Computed values

- Ga$_{4}$NAs$_{2}$Sb (Fmm2): HSE06 unit cell volume (Z = 4) 654.8 Å³
- PbBi5O7(NO3)4F (P1): optB86b-vdW unit-cell volume 388.5 Å³, number of formula units Z 1
- Ti$_{7}$Bi (I4/mmm): r²SCAN volume of the conventional unit cell 292.3 Å³, number of atoms in the cell 16
- Mg$_{2}$ZnO$_{3}$ (P3m1): vdW-DF2 conventional cell volume 151.2 Å³, number of atoms in the cell 12
- alpha-NaVO$_{3}$: r²SCAN volume of the unit cell 550.4 Å³, number of formula units Z 8, volume per atom 13.76 Å³
- Ag$_{2}$PbO$_{2}$ (C2/c): r²SCAN+rVV10 cell volume V (20 atoms) 341.1 Å³
- Y$_{6}$Tl$_{2}$SiC (Fm$\bar{3}$m): optB88-vdW volume of the conventional unit cell (40 atoms) 1074 Å³, volume per atom 26.86 Å³
- HgIn (R$\bar{3}$m): r²SCAN cell volume V (hexagonal axes) 154.6 Å³, number of formula units Z 3
- V$_{2}$RhSi$_{2}$ (P4/mbm): PET-OMat-S (machine-learned potential) unit cell volume (Z = 2) 134.5 Å³
- SrRhGa$_{6}$ (P4/mmm): r²SCAN unit cell volume 152.7 Å³, number of formula units Z 1
- Rb$_{2}$CoCl$_{4}$F$_{2}$ (I4/mmm): r²SCAN+rVV10 cell volume 418.7 Å³, number of formula units Z 2
- C$_{10}$H$_{8}$Cl$_{2}$AgI$_{2}$N$_{2}$ (P$\bar{1}$): rVV10 cell volume V (25 atoms) 342.3 Å³, volume per atom 13.69 Å³